DFT results

rutile chromium dioxide / r²SCAN+U / unscreened Drude plasma frequency ħω_p 2.06 eV / lowest principal unscreened plasma frequency 1.80 eV / lowest-energy plasmon 10.31 eV / solar absorptance αs (opaque) 68 % / luminous transmittance of a 10 nm thick film 81 % / spectral extent of optical hyperbolicity 0.00 eV; vs expt.: CrO2 (rutile, P42/mnm): plasma energy = 2 eV (film, approximate, decoupled (unscreened) plasma energy, optical reflectivity)